First-principles data

[r2SCAN + spin-orbit coupling] tungsten sulfide selenide (#187), CB electrons (remark: The undoped crystal's own electrons and holes change the coefficient by 10 μV/K or more up to 10¹⁹ per cm³ at 900 K, and the second set's often at heavier doping and lower temperature too. Those values hang on the gap, and on giving electrons and holes the same relaxation time. r2SCAN usually makes a gap too narrow. HSE06 gives these bands a gap of 0.98 eV): maximum power factor per unit relaxation time (PF/τ) for Seebeck magnitudes ≥ 100 μV/K at 600 K = 18 ×10¹⁰ W/(m K² s)
[r2SCAN+rVV10] AgSe6Cl2 (#2): magnetic moment = 0.00 μB per atom
[DFT-PBEsol] WV3S6Te2 (#156): DOS near EF (about ±0.4 eV) = 0.407 states/eV per atom, DOS spin polarization near EF = -33.36 %, maximum local spin moment = 1.001 μB
[DFT (LDA)] C3H7PO2 (#2), at 3 GPa (remark: doubtful): conduction-band effective mass = 3.39 mₑ
[DFT (r2SCAN)] LiCmO2 (#14): calculated band gap in the presence of spin-orbit coupling = 2.90 eV
[DFT (r2SCAN)] SiB3N4 (#166): magnetic moment = 0.00 μB per atom
[r2SCAN with HSE06 band edges] Rh on amorphous Al2O3 (remark: a learned potential made the glass; doubtful): p-SBH = 3.474 eV
[DFT (r2SCAN)] alpha-quartz silicon dioxide (#154), Mg_Si-F_i (remark: Mg_Si–F_i(-3) may not be converged; Mg_Si–F_i can rearrange into a lower defect): (−3/−2) thermodynamic transition level above the valence band edge = 3.83 eV
[vdW-DF3-opt2] Zr2MnZn (#123), at 7.5 GPa: V/N = 16.1 Å^3/atom
[hybrid DFT (HSE06)] C4H10ClN (#62): calculated lowest direct bandgap = 6.71 eV, calculated band gap in the presence of spin-orbit coupling = 6.59 eV
[r2SCAN+rVV10 with HSE06 band edges] As2SO6 (#18), point defect Se_As, in the growth that favours it most: formation energy for EF in the middle of the band gap = 0.88 eV
[DFT (r2SCAN)] Fe6GeSi (#123): L* value = 82, CIE 1976 a* coordinate = -2, C* = 9
[r2SCAN+rVV10 shifted to the HSE06 gap] C16H8F4N2 (#15): direct optical absorption onset E_onset at 1 μm⁻¹ = 4.17 eV, calculated absorption onset energy minus bandgap = 0.04 eV, direct optical absorption onset E_onset at 10 μm⁻¹ = 4.34 eV, direct-transition absorption coefficient α(589 nm) = 0.00 per μm, theoretical maximum power conversion efficiency of a 0.5 μm thick solar cell from direct absorption = 0.0 %
[DFT (r2SCAN)] high-temperature Ba3Y(BO3)3: one-dimensional rms displacement of Ba atoms at 0 K = 0.037 angstrom, one-dimensional rms displacement of Y atoms at 0 K = 0.036 angstrom, one-dimensional rms displacement of B atoms at 0 K = 0.054 angstrom, one-dimensional rms displacement of O atoms at 0 K = 0.062 angstrom
[HSE12s] W4PtGaS8 (#216) (remark: doubtful: the average over energy may be far from the value at the Fermi level itself, and can even change the other way): DOS near EF (about ±0.4 eV) = 0.398 states/eV per atom
[HSE06 + spin-orbit coupling] HfSnS3 (Pnma): intrinsic thermopower at 900 K with a scattering rate proportional to the density of states = 88 μV/K
[r2SCAN+D4] C6H3Cl2NO2 (P21/m), at 2 GPa: calculated VBM–CBM gap = 2.16 eV
[r2SCAN with HSE06 band edges] Sr2GaTaO6 (I4/m), Ti on Ta's site: PL FWHM (300 K, electron capture, initial charge 0) = 0.64 eV
[AK13] zirconium orthosilicate (#119): calculated minimum direct energy gap = 3.929 eV
[DFT (r2SCAN)] Ce2CoRu (Pmmn): bare conduction-electron plasma energy Ep = 3.28 eV, minimum principal-axis bare plasma energy ħω_p,min = 2.76 eV, lowest-energy plasmon = 9.47 eV, −Re(ε)/Im(ε) at a wavelength of 633 nm = 0.08, solar energy absorption of an opaque layer = 46 %, daylight transmittance of a 10 nm film = 25 %
[PET-OMAD-S (machine-learned potential)] SrMgAl2Ge2 (#164): V/N = 20.9 Å^3/atom
[r2SCAN+U] USnCl6 (#163): average Bader charge of U = 2.44 e, average Bader charge of Sn = 1.41 e, average Bader charge of Cl = -0.64 e
[r2SCAN with HSE06 band edges] Ag2InGaS4 (I-4), Ag vacancy, site 2c at 0 0.5 0.25, in the growth that favours it most: energy of formation for net charge +1 with the electron chemical potential at the VBM = 1.63 eV, energy of formation for net charge 0 with the electron chemical potential at the VBM = 1.20 eV, energy of formation for net charge -1 with the electron chemical potential at the VBM = 1.30 eV
[DFT (r2SCAN)] HoCo2NiB2 (#65): volumetric mass density = 9.38 g cm⁻³, energy relative to competing phases = 18 meV atom⁻¹, Fermi-level density of states = 0.22 per eV per atom
[DFT (r2SCAN)] YTa3O9 (P21/m): calculated VBM–CBM gap = 3.91 eV
[DFT (r2SCAN)] Ti2Ir2CoCuAl2 (P-4m2), spins parallel: V/N = 13.7 Å^3/atom
[DFT (r2SCAN)] Sm2BeO4 (#33), temperature: 300: 4-phonon to total scattering rate ratio for heat-carrying modes (phonon BTE, r2SCAN, 300 K) = 15.0 %, phonon mean-free-path at a normalised accumulated thermal conductivity of 0.5 at 300 K (Peierls–Boltzmann equation, r²SCAN) = 1.7 nm
[DFT (r2SCAN)] ScPd2AgAl2 (#164): ⟨V_Bader⟩(Sc) = 11.0 Å³, ⟨V_Bader⟩(Pd) = 25.1 Å³, ⟨V_Bader⟩(Ag) = 18.5 Å³, ⟨V_Bader⟩(Al) = 9.2 Å³
[DFT (r2SCAN)] Ba7Pt(BO3)6 (#148): elastic stiffness C11 = 102 GPa, elastic stiffness C12 = 39.4 GPa, elastic stiffness C13 = 62.6 GPa, elastic stiffness C33 = 140 GPa, elastic stiffness C44 = 33.7 GPa, elastic stiffness C14 = -0.1 GPa
[r2SCAN+rVV10] Ba2BiFeSe5 (Pnma): average Bader charge of Ba = 1.47 e, average Bader charge of Bi = 1.12 e, average Bader charge of Fe = 0.98 e, average Bader charge of Se = -1.01 e
[DFT (r2SCAN)] SmPdSb2 (P4/nmm): nearest-neighbour Pd–Sb distance = 2.69 angstrom, shortest Sb–Sb bond length = 3.15 angstrom, nearest-neighbour Sm–Sb distance = 3.28 angstrom
[r2SCAN+rVV10] Y8GeAs3Te3 (#166): L* value = 59, CIE 1976 a* coordinate = 5, colour coordinate b* = -6, C* = 8